Task: estimate the HSE06+D3(BJ) result for ordered PtTe0.25S0.75Se in Cm (remark: doubtful: it relaxed to a cell whose proportions differ from the given one's by over 8%).
Answer: unit cell volume 453.0 Å³, number of atoms in the cell 24 and volume per atom 18.87 Å³

Task: estimate the r²SCAN result for the lead copper mercury oxide PbCuHgO4 in Imma.
Answer: unit-cell volume 385.8 Å³ and number of atoms in the cell 28

Q: What does GGA-PBEsol give for MgPb4Te4Se in C2/m?
A: The unit cell volume is 616.3 Å³ and the number of formula units Z is 2.

Task: estimate the GGA-PBE result for Li2AlBZrO6 in R3m.
Answer: volume of the unit cell (hexagonal axes, 33 atoms) 441.2 Å³